Computed values

At the HSE12 level, V6RhNi [Pm-3] shows a near-Fermi-level density of states (DOS, window half-width ≈ 0.4 eV) of 0.618 states/eV per atom.

At the r²SCAN level, BaSrAu4 [Immm] shows a position of the reflectivity dip of 420 nm and a dip reflectivity R_dip of 29 %.

At the r²SCAN level, Bi2P4O13 [C2/c] shows a Fröhlich coupling constant α for holes of 8.45 and an effective LO phonon energy ħω_LO of 50 meV.

At the r²SCAN level, Ba2MgIn3Al4 [P-4m2] shows an average Bader charge of Ba of 1.19 e, an average Bader charge of Mg of 1.36 e, an average Bader charge of In of -1.08 e and an average Bader charge of Al of -0.12 e.

At the r²SCAN level, LuCr4Al8 [I4/mmm] shows a rigidity modulus of 86.0 GPa, a tensile modulus of 200 GPa, a negative ratio of transverse to axial strain of 0.16, a ρ of 4.79 g/cc, a bulk modulus of 98.3 GPa and a universal anisotropy index (5G_V/GR + KV/KR − 6) of 0.07.

At the rVV10 level, TaPt2SSe5 [P3m1] shows a bulk modulus K of 46 GPa.

At the r²SCAN shifted to the HSE06 gap + spin-orbit coupling level, Cs2PdBi2 [Cmcm] shows a theoretical offset of the absorption onset above the band gap of 0.23 eV, a direct absorption onset at α = 10 μm⁻¹ of 1.29 eV, an absorption coefficient at 589 nm from direct transitions of 40 per μm and an ideal solar conversion efficiency of a 0.5 micron thick PV cell without phonon-assisted absorption of 24.6 %.

At the r²SCAN level, Mn3GaSiTe6 [P31c] (remark: the magnetic order is undecided) shows a site magnetic moment (max.) of 4.37 μB, a Js of 0.00 T, an absolute spin polarisation at the Fermi level of 0.00 % and an energy of the lowest non-ferromagnetic order relative to the ferromagnetic state of -3 meV per magnetic atom.

According to r²SCAN+rVV10, the 1L-α-In2Se3 (octahedral In down)/V (110) interface (remark: the sheet didn't stay whole) has an ideal work of separation (unrelaxed) of 5.62 J/m2, an interlayer distance of 1.87 Å, a WF of the contact of 4.95 eV and a change in vacuum level upon adsorption of the 2D material of -0.489 eV.

At the LDA level, a neutral Te vacancy in Na3TeH [Pm-3m] (cell size N_atoms = 40) shows a theoretical largest energy gap near the Fermi level of 1.242 eV and a theoretical energy gap between occupied and unoccupied states of 0.407 eV.

At the r²SCAN level, CaMgAg4Zn2 [R-3m] shows a real part of the dielectric constant at a wavelength of 633 nm of -19 and an ε2 at 633 nm of 6.1.

At the r²SCAN level, LiRh3 [Imm2] shows a 400–700 nm absorption cross section per volume of a sphere in water in the small-particle limit of 8.6 μm²/μm³ and a 700–1350 nm absorption cross section per volume of a sphere in water in the small-particle limit of 2.4 μm²/μm³.